Computed values

r²SCAN gives BP<sub>4</sub>Rh<sub>10</sub> (R-3m, no. 166) a conventional cell volume (hexagonal axes, 45 atoms) of 609.3 Å³ and a volume per atom of 13.54 Å³.
PBEsol gives FeNiSn<sub>2</sub>V<sub>2</sub> (I-42d, no. 122) a conventional cell volume of 381.3 Å³, a number of atoms in the cell of 24 and a volume per atom of 15.89 Å³.
r²SCAN gives FePt2Zn (P4/mmm) a conventional cell volume (4 atoms) of 56.16 Å³.
r²SCAN predicts that Ce<sub>2</sub>ClH<sub>2</sub>P (P-3m1, no. 164) has a conventional cell volume of 110.2 Å³ and a number of atoms in the cell of 6.